First-principles data

PET-MAD-S 1.6 (machine-learned potential) gives AlB2-type scandium diboride (pressurized to 1.5 GPa) a lowest optical phonon frequency at Γ (imaginary shown as negative) of 428.9 cm-1. GGA-PBEsol gives Ca3NSb (Pm-3m) a lowest optical phonon frequency at Γ (imaginary shown as negative) of 107.6 cm-1, a Tr(κ_L)/3 at 300 K of 6.188 W/(m K) and an orientation-averaged phonon thermal conductivity at 300 K for isotopically pure material of 6.289 W/(m K).